{"compound": "RaCr2Bi2", "space_group": "I4/mmm", "method": "EV93", "magnetic moment per formula unit [μB]": 0.00}
{"compound": "hexagonal Ni2Ta9S6", "space_group": "P-62m", "method": "r2SCAN+rVV10", "magnetic moment per formula unit [μB]": 0.00}